When tetragonal SrCaMo₂O₈ (I4̄, tetragonal) is calculated with PET-OMat-S (machine-learned potential), the unit cell volume is 343.1 Å³ and the number of formula units Z is 2.
When monoclinic Au₂SnCuIn₂ (C2, monoclinic) is calculated with MACE-MPA-0 (machine-learned potential), the conventional cell volume (12 atoms) is 251.6 Å³ and the volume per atom is 20.97 Å³.
When tetragonal SiS₂ (I4̄2d, tetragonal) is calculated with DFT-LDA, the unit cell volume (Z = 4) is 247.7 Å³.
We ran r2SCAN meta-GGA on rhombohedral Ba₂SmTaO₆ (R3̄, rhombohedral) and found that its unit-cell volume (hexagonal axes, Z = 3) is 467.7 Å³ and its volume per atom is 15.59 Å³.
When cubic AgSeF₆ (Fm3̄m, cubic) is calculated with MS1, the unit-cell volume (Z = 4) is 576.5 Å³.
We ran DFT (PBEsol) on PtAuAg2 (P-6m2) and found that its volume of the unit cell is 64.71 Å³ and its number of atoms in the cell is 4.
We ran MACE-MPA-0 (machine-learned potential) on tetragonal Sr₂PdH₄ (I4/mmm, tetragonal) and found that its conventional cell volume is 213.7 Å³ and its number of atoms in the cell is 14.
We ran PET-MAD-S 1.6+D3(BJ) (machine-learned potential) on rutile MgF₂ and found that its volume of the conventional unit cell (6 atoms) is 64.16 Å³.
We ran DFT (PBEsol) on trigonal CaIr₂O₆ (P3̄1m, trigonal) and found that its cell volume is 114.1 Å³ and its number of formula units Z is 1.
When orthorhombic HfNb₂WP₄ (Pmm2, orthorhombic) is calculated with HSE06 hybrid DFT, the unit cell volume (Z = 1) is 126.2 Å³.
When hexagonal MnPtGa (P6₃/mmc, hexagonal) is calculated with r²SCAN+rVV10, the unit cell volume (6 atoms) is 89.46 Å³.
We ran r2SCAN meta-GGA on MgLa2SnO6 (R-3) and found that its cell volume (hexagonal axes) is 386.5 Å³ and its number of formula units Z is 3.
We ran HSE06 hybrid DFT on tetragonal Cu₃Al (I4/mmm, tetragonal) and found that its cell volume V (8 atoms) is 99.71 Å³ and its volume per atom is 12.46 Å³.
We ran r2SCAN meta-GGA on CuTlSe2 (I-42d) and found that its cell volume is 411.2 Å³ and its number of atoms in the cell is 16.
When monoclinic HgZn₅Te₆ (Pm, monoclinic) is calculated with PET-OMat-S (machine-learned potential), the unit cell volume is 368.3 Å³, the number of formula units Z is 1 and the volume per atom is 30.69 Å³.
When SnMoS3Te (P3m1) is calculated with PBE+D3(BJ), the cell volume (Z = 1) is 127.2 Å³.
When trigonal PdRu (P3̄m1, trigonal) is calculated with HSEsol, the unit cell volume is 109.5 Å³, the number of formula units Z is 4 and the volume per atom is 13.68 Å³.
When ω-Ti is calculated with DFT (PBEsol), the cell volume is 49.34 Å³ and the number of atoms in the cell is 3.
We ran WC on α-Pt₂Si and found that its unit cell volume is 92.64 Å³, its number of atoms in the cell is 6 and its volume per atom is 15.44 Å³.
When rhombohedral Li₂PaSbO₆ (R3̄, rhombohedral) is calculated with r2SCAN meta-GGA, the conventional cell volume (hexagonal axes, 30 atoms) is 353.7 Å³ and the volume per atom is 11.79 Å³.
When tetragonal ordered Al₀.₅Ga₀.₅Sb (P4̄m2, tetragonal) is calculated with DFT (PBEsol), the volume of the unit cell is 115.8 Å³ and the number of atoms in the cell is 4.
We ran r2SCAN meta-GGA on Pt4Al5Si3 (I-42m) and found that its volume of the conventional unit cell is 395.3 Å³, its number of formula units Z is 2 and its volume per atom is 16.47 Å³.
When hexagonal MnFe (P6mm, hexagonal) is calculated with DFT (PBEsol) (remark: doubtful), the cell volume V (6 atoms) is 61.33 Å³.
We ran DFT (PBEsol) on antiperovskite Cr₃GaN and found that its unit cell volume (5 atoms) is 53.80 Å³ and its volume per atom is 10.76 Å³.